Calculations on SrCaAg(110) surface (space group C2/m) (12.1 Å thick film) with r2SCAN+D3(BJ) yield a work function of 2.50 eV.
With r2SCAN+rVV10, we obtain for Pd6TeS8(100) surface (space group Fm-3m) a work function of 4.71 eV.
With DFT (PBEsol), we obtain for TiPd4Al3(11-20) surface (space group R-3m) (10.9 Å thick film) a work function of 4.60 eV.
With DFT (r2SCAN), we obtain for the (10-10) surface of Ag5Pb2O6 (space group P-31m) (ending in Pb over 2 O) a work function of 5.20 eV.
With DFT (r2SCAN), we obtain for the (001) surface of ScNiP (space group Pnma) (10.5 Å film) a work function of 2.89 eV.
With DFT (r2SCAN), we obtain for YPt2Cu2(100) surface (space group I4/mmm) (3.7 Å thick film) a work function of 4.14 eV.
With DFT (r2SCAN), we obtain for BaY2S3(10-10) surface (space group P-3m1) (terminated by a half-occupied layer of BaS, with YS beneath) a work function of 2.45 eV.
With rev-vdW-DF2, we obtain for La2Rh2Pd(100) surface (space group P4/mbm) (11.0 Å thick film) a work function of 3.35 eV.